DFT results

When holes in GeSi2S6 in C2/c is calculated with r²SCAN with spin–orbit coupling, the thermoelectric power (TEP) at 600 K with doping of 1e+18 per cubic centimetre is 640 uV/K, the thermoelectric power (TEP) at 600 K with doping of 1e+19 per cubic centimetre is 442 uV/K, the thermoelectric power (TEP) at 600 K with doping of 1e+20 per cubic centimetre is 250 uV/K and the thermoelectric power (TEP) at 600 K with doping of 1e+21 per cubic centimetre is 88 uV/K.
When holes in ordered Mg2.5Zn0.5N2 in #59 is calculated with HSE06 with spin–orbit coupling, the thermoelectric power (TEP) at 600 K with doping of 1e+18 per cubic centimetre is 736 uV/K, the thermoelectric power (TEP) at 600 K with doping of 1e+19 per cubic centimetre is 538 uV/K, the thermoelectric power (TEP) at 600 K with doping of 1e+20 per cubic centimetre is 340 uV/K and the thermoelectric power (TEP) at 600 K with doping of 1e+21 per cubic centimetre is 146 uV/K.
When mobile electrons in wurtzite AlN is calculated with HSE06 with spin–orbit coupling, the thermoelectric power (TEP) at 600 K with doping of 1e+18 per cubic centimetre is -431 uV/K, the thermoelectric power (TEP) at 600 K with doping of 1e+19 per cubic centimetre is -239 uV/K and the thermoelectric power (TEP) at 600 K with doping of 1e+20 per cubic centimetre is -84 uV/K.
We ran r²SCAN with spin–orbit coupling on mobile electrons in BaZrV2O8 in #164 and found that its thermoelectric power (TEP) at 600 K with doping of 1e+18 per cubic centimetre is -690 uV/K, its thermoelectric power (TEP) at 600 K with doping of 1e+19 per cubic centimetre is -493 uV/K, its thermoelectric power (TEP) at 600 K with doping of 1e+20 per cubic centimetre is -298 uV/K and its thermoelectric power (TEP) at 600 K with doping of 1e+21 per cubic centimetre is -126 uV/K.
When holes in BiScS3 in #11 is calculated with r²SCAN with spin–orbit coupling (remark: The undoped crystal's own electrons and holes change the coefficient by 10 μV/K or more up to 10¹⁸ per cm³ at 900 K, and the second set's often at heavier doping and lower temperature too. Those values hang on the gap, and on giving electrons and holes the same relaxation time. r2SCAN usually makes a gap too narrow. HSE06 gives these bands a gap of 1.39 eV), the thermoelectric power (TEP) at 600 K with doping of 1e+18 per cubic centimetre is 600 uV/K, the thermoelectric power (TEP) at 600 K with doping of 1e+19 per cubic centimetre is 403 uV/K, the thermoelectric power (TEP) at 600 K with doping of 1e+20 per cubic centimetre is 210 uV/K and the thermoelectric power (TEP) at 600 K with doping of 1e+21 per cubic centimetre is 50 uV/K.
When holes in hexagonal HfB2 is calculated with HSE06 with spin–orbit coupling, the thermoelectric power (TEP) at 600 K with doping of 1e+18 per cubic centimetre is -20 uV/K, the thermoelectric power (TEP) at 600 K with doping of 1e+19 per cubic centimetre is -20 uV/K, the thermoelectric power (TEP) at 600 K with doping of 1e+20 per cubic centimetre is -20 uV/K and the thermoelectric power (TEP) at 600 K with doping of 1e+21 per cubic centimetre is -25 uV/K.
When holes in Ba2BiSbO6 in #12 is calculated with r²SCAN with spin–orbit coupling, the thermoelectric power (TEP) at 600 K with doping of 1e+18 per cubic centimetre is 691 uV/K, the thermoelectric power (TEP) at 600 K with doping of 1e+19 per cubic centimetre is 493 uV/K, the thermoelectric power (TEP) at 600 K with doping of 1e+20 per cubic centimetre is 297 uV/K and the thermoelectric power (TEP) at 600 K with doping of 1e+21 per cubic centimetre is 115 uV/K.
We ran HSE06 with spin–orbit coupling on holes in SrHCl in #129 (remark: The holes are so heavy that they may hop rather than move in bands, which the calculation assumes) and found that its thermoelectric power (TEP) at 600 K with doping of 1e+18 per cubic centimetre is 816 uV/K, its thermoelectric power (TEP) at 600 K with doping of 1e+19 per cubic centimetre is 618 uV/K, its thermoelectric power (TEP) at 600 K with doping of 1e+20 per cubic centimetre is 419 uV/K and its thermoelectric power (TEP) at 600 K with doping of 1e+21 per cubic centimetre is 217 uV/K.
When holes in Rh2S3 in #60 is calculated with HSE06 with spin–orbit coupling, the thermoelectric power (TEP) at 600 K with doping of 1e+18 per cubic centimetre is 547 uV/K, the thermoelectric power (TEP) at 600 K with doping of 1e+19 per cubic centimetre is 352 uV/K, the thermoelectric power (TEP) at 600 K with doping of 1e+20 per cubic centimetre is 183 uV/K and the thermoelectric power (TEP) at 600 K with doping of 1e+21 per cubic centimetre is 105 uV/K.
We ran HSE06 with spin–orbit coupling on holes in ordered CdTe0.2Se0.8 in #156 and found that its thermoelectric power (TEP) at 600 K with doping of 1e+18 per cubic centimetre is 415 uV/K, its thermoelectric power (TEP) at 600 K with doping of 1e+19 per cubic centimetre is 226 uV/K and its thermoelectric power (TEP) at 600 K with doping of 1e+20 per cubic centimetre is 82 uV/K.
We ran r²SCAN with spin–orbit coupling on electrons in Ba3Bi2Te2S4 in R-3m (remark: The undoped crystal's own electrons and holes change the coefficient by 10 μV/K or more up to 10¹⁸ per cm³ at 600 K and up to 10¹⁹ at 900 K, and the second set's often at heavier doping and lower temperature too. Those values hang on the gap, and on giving electrons and holes the same relaxation time. r2SCAN usually makes a gap too narrow. HSE06 gives these bands a gap of 0.33 eV) and found that its thermoelectric power (TEP) at 600 K with doping of 1e+18 per cubic centimetre is -184 uV/K, its thermoelectric power (TEP) at 600 K with doping of 1e+19 per cubic centimetre is -166 uV/K and its thermoelectric power (TEP) at 600 K with doping of 1e+20 per cubic centimetre is -64 uV/K.
We ran r²SCAN with spin–orbit coupling on holes in K2AlF5 in #123 (remark: The holes are so heavy that they may hop rather than move in bands, which the calculation assumes) and found that its thermoelectric power (TEP) at 600 K with doping of 1e+18 per cubic centimetre is 817 uV/K, its thermoelectric power (TEP) at 600 K with doping of 1e+19 per cubic centimetre is 618 uV/K, its thermoelectric power (TEP) at 600 K with doping of 1e+20 per cubic centimetre is 420 uV/K and its thermoelectric power (TEP) at 600 K with doping of 1e+21 per cubic centimetre is 220 uV/K.
We ran HSE06 with spin–orbit coupling on mobile electrons in Bi2Cu2O2SeS in #99 and found that its thermoelectric power (TEP) at 600 K with doping of 1e+18 per cubic centimetre is -468 uV/K, its thermoelectric power (TEP) at 600 K with doping of 1e+19 per cubic centimetre is -280 uV/K and its thermoelectric power (TEP) at 600 K with doping of 1e+20 per cubic centimetre is -134 uV/K.
When electrons in Zn5Se4S in R3m is calculated with HSE06 with spin–orbit coupling, the thermoelectric power (TEP) at 600 K with doping of 1e+18 per cubic centimetre is -343 uV/K, the thermoelectric power (TEP) at 600 K with doping of 1e+19 per cubic centimetre is -161 uV/K and the thermoelectric power (TEP) at 600 K with doping of 1e+20 per cubic centimetre is -47 uV/K.
When mobile electrons in InSiTe3 in #12 is calculated with r²SCAN with spin–orbit coupling (remark: The undoped crystal's own electrons and holes change the coefficient by 10 μV/K or more up to 10¹⁸ per cm³ at 600 K and up to 10¹⁹ at 900 K, and the second set's often at heavier doping and lower temperature too. Those values hang on the gap, and on giving electrons and holes the same relaxation time. r2SCAN usually makes a gap too narrow. HSE06 gives these bands a gap of 0.91 eV), the thermoelectric power (TEP) at 600 K with doping of 1e+18 per cubic centimetre is -576 uV/K, the thermoelectric power (TEP) at 600 K with doping of 1e+19 per cubic centimetre is -406 uV/K, the thermoelectric power (TEP) at 600 K with doping of 1e+20 per cubic centimetre is -220 uV/K and the thermoelectric power (TEP) at 600 K with doping of 1e+21 per cubic centimetre is -82 uV/K.
When mobile electrons in L12 ScAl3 in #221 is calculated with HSE06 with spin–orbit coupling, the thermoelectric power (TEP) at 600 K with doping of 1e+18 per cubic centimetre is 2 uV/K, the thermoelectric power (TEP) at 600 K with doping of 1e+19 per cubic centimetre is 2 uV/K, the thermoelectric power (TEP) at 600 K with doping of 1e+20 per cubic centimetre is 2 uV/K and the thermoelectric power (TEP) at 600 K with doping of 1e+21 per cubic centimetre is 3 uV/K.
When holes in LiNdGe in #189 is calculated with HSE06, the thermoelectric power (TEP) at 600 K with doping of 1e+18 per cubic centimetre is -38 uV/K, the thermoelectric power (TEP) at 600 K with doping of 1e+20 per cubic centimetre is 82 uV/K and the thermoelectric power (TEP) at 600 K with doping of 1e+21 per cubic centimetre is 94 uV/K.
We ran HSE06 with spin–orbit coupling on mobile electrons in hemimorphite (Zn4Si2O7(OH)2·H2O) and found that its thermoelectric power (TEP) at 600 K with doping of 1e+18 per cubic centimetre is -476 uV/K, its thermoelectric power (TEP) at 600 K with doping of 1e+19 per cubic centimetre is -281 uV/K and its thermoelectric power (TEP) at 600 K with doping of 1e+20 per cubic centimetre is -112 uV/K.
We ran HSE06 with spin–orbit coupling on holes in SrCa3Ti4O12 in Pm and found that its thermoelectric power (TEP) at 600 K with doping of 1e+18 per cubic centimetre is 831 uV/K, its thermoelectric power (TEP) at 600 K with doping of 1e+19 per cubic centimetre is 633 uV/K, its thermoelectric power (TEP) at 600 K with doping of 1e+20 per cubic centimetre is 436 uV/K and its thermoelectric power (TEP) at 600 K with doping of 1e+21 per cubic centimetre is 245 uV/K.
We ran r²SCAN with spin–orbit coupling on mobile electrons in K2Cu2ThS4 in #12 (remark: The undoped crystal's own electrons and holes change the coefficient by 10 μV/K or more up to 10¹⁸ per cm³ at 900 K, and the second set's often at heavier doping and lower temperature too. Those values hang on the gap, and on giving electrons and holes the same relaxation time. r2SCAN usually makes a gap too narrow. HSE06 gives these bands a gap of 1.95 eV) and found that its thermoelectric power (TEP) at 600 K with doping of 1e+18 per cubic centimetre is -626 uV/K, its thermoelectric power (TEP) at 600 K with doping of 1e+19 per cubic centimetre is -428 uV/K, its thermoelectric power (TEP) at 600 K with doping of 1e+20 per cubic centimetre is -232 uV/K and its thermoelectric power (TEP) at 600 K with doping of 1e+21 per cubic centimetre is -57 uV/K.
We ran r²SCAN with spin–orbit coupling on holes in In2TiO5 in Pnma (remark: The holes are so heavy that they may hop rather than move in bands, which the calculation assumes) and found that its thermoelectric power (TEP) at 600 K with doping of 1e+18 per cubic centimetre is 862 uV/K, its thermoelectric power (TEP) at 600 K with doping of 1e+19 per cubic centimetre is 664 uV/K, its thermoelectric power (TEP) at 600 K with doping of 1e+20 per cubic centimetre is 466 uV/K and its thermoelectric power (TEP) at 600 K with doping of 1e+21 per cubic centimetre is 269 uV/K.
When mobile electrons in orthorhombic SiS2 is calculated with HSE06 with spin–orbit coupling, the thermoelectric power (TEP) at 600 K with doping of 1e+18 per cubic centimetre is -625 uV/K, the thermoelectric power (TEP) at 600 K with doping of 1e+19 per cubic centimetre is -427 uV/K, the thermoelectric power (TEP) at 600 K with doping of 1e+20 per cubic centimetre is -234 uV/K and the thermoelectric power (TEP) at 600 K with doping of 1e+21 per cubic centimetre is -76 uV/K.
We ran HSE06 with spin–orbit coupling on holes in Sn2Sb2Te4S in #164 and found that its thermoelectric power (TEP) at 600 K with doping of 1e+18 per cubic centimetre is 131 uV/K, its thermoelectric power (TEP) at 600 K with doping of 1e+19 per cubic centimetre is 242 uV/K and its thermoelectric power (TEP) at 600 K with doping of 1e+20 per cubic centimetre is 172 uV/K.
When holes in Ce(AsO4)F in #62 is calculated with HSE06 with spin–orbit coupling, the thermoelectric power (TEP) at 600 K with doping of 1e+18 per cubic centimetre is 721 uV/K, the thermoelectric power (TEP) at 600 K with doping of 1e+19 per cubic centimetre is 523 uV/K, the thermoelectric power (TEP) at 600 K with doping of 1e+20 per cubic centimetre is 327 uV/K and the thermoelectric power (TEP) at 600 K with doping of 1e+21 per cubic centimetre is 148 uV/K.